Calculated properties

[r2SCAN meta-GGA] NbRhSb (F-43m): size of the spin moment per niobium atom with spin-orbit interaction included = 0.68 μ_B, net μ_spin (SOC) = 0.98 μB per formula unit
[r2SCAN+rVV10] PaSnI6 (C2/m): size of the spin moment per protactinium atom with spin-orbit interaction included = 0.96 μ_B
[r2SCAN meta-GGA] Hf2Zr3Co2 (C2/m): size of the spin moment per cobalt atom with spin-orbit interaction included = 0.91 μ_B
[r2SCAN meta-GGA] Sr2YSnO6 (P21/c): size of the spin moment per oxygen atom with spin-orbit interaction included = 0.16 μ_B, net μ_spin (SOC) = 1.00 μB per formula unit
[r2SCAN meta-GGA] HfFeAl3 (Pnma): size of the spin moment per iron atom with spin-orbit interaction included = 1.73 μ_B
[r2SCAN+rVV10] K3Y3NpS8 (R-3m): size of the spin moment per neptunium atom with spin-orbit interaction included = 2.78 μ_B
[r2SCAN meta-GGA] TiPtAl (P63/mmc): size of the spin moment per titanium atom with spin-orbit interaction included = 0.40 μ_B
[r2SCAN+U] Fr2NaPuCl6 (Fm-3m): size of the spin moment per plutonium atom with spin-orbit interaction included = 4.54 μ_B, net μ_spin (SOC) = 4.85 μB per formula unit
[r2SCAN+rVV10] BaPuBr6 (R-3): size of the spin moment per plutonium atom with spin-orbit interaction included = 3.82 μ_B, net μ_spin (SOC) = 3.86 μB per formula unit
[r2SCAN meta-GGA] NaAmO2(CO3) (P63/mmc): size of the spin moment per americium atom with spin-orbit interaction included = 3.27 μ_B, net μ_spin (SOC) = 3.90 μB per formula unit
[r2SCAN+rVV10] K2PuSnS4 (P2/m): size of the spin moment per plutonium atom with spin-orbit interaction included = 4.00 μ_B
[r2SCAN meta-GGA] MnPd5Au6 (Immm): size of the spin moment per manganese atom with spin-orbit interaction included = 4.33 μ_B